Compound & Space group & Functional & Calculated maximum gap around the Fermi energy [eV] & Calculated HOMO-LUMO gap [eV] \\
\hline
BrCl & Cmcm & GW (G₀W₀@r²SCAN) & 3.877 & 3.877 \\